DFT results

CaMgGa [Pnma]; r2SCAN meta-GGA; absorption of a small sphere in water (400 to 700 nm) 18 μm²/μm³; absorption of a small sphere in water (700 to 1350 nm) 5.6 μm²/μm³
Y2Rh2CuSi3 [Amm2]; r2SCAN meta-GGA; absorption of a small sphere in water (400 to 700 nm) 21 μm²/μm³; absorption of a small sphere in water (700 to 1350 nm) 6.1 μm²/μm³
Ti2VAuN [P4/mmm]; r2SCAN meta-GGA; absorption of a small sphere in water (400 to 700 nm) 13 μm²/μm³; absorption of a small sphere in water (700 to 1350 nm) 3.7 μm²/μm³
La2CuAu [Amm2]; r2SCAN meta-GGA; absorption of a small sphere in water (400 to 700 nm) 28 μm²/μm³; absorption of a small sphere in water (700 to 1350 nm) 5.3 μm²/μm³
Mg4Ag3Sn [R-3m]; r2SCAN meta-GGA; absorption of a small sphere in water (400 to 700 nm) 9.7 μm²/μm³; absorption of a small sphere in water (700 to 1350 nm) 3.2 μm²/μm³
Mg2CuAg [P4/mmm]; r2SCAN meta-GGA; absorption of a small sphere in water (400 to 700 nm) 11 μm²/μm³; absorption of a small sphere in water (700 to 1350 nm) 3.0 μm²/μm³
YV6Sn6 [P6/mmm]; r2SCAN meta-GGA; absorption of a small sphere in water (400 to 700 nm) 14 μm²/μm³; absorption of a small sphere in water (700 to 1350 nm) 5.7 μm²/μm³
SrMgNi4 [F-43m]; r2SCAN meta-GGA; absorption of a small sphere in water (400 to 700 nm) 23 μm²/μm³; absorption of a small sphere in water (700 to 1350 nm) 4.8 μm²/μm³